DFT results

formula & space group & theory & result \\
\hline
Cr3O8 & C2/m & r2SCAN+rVV10 & volume of the conventional unit cell 272.8 Å³; number of formula units Z 2; volume per atom 12.40 Å³ \\
NiInF6 & P312 & r2SCAN+U & volume of the conventional unit cell 98.48 Å³; number of formula units Z 1 \\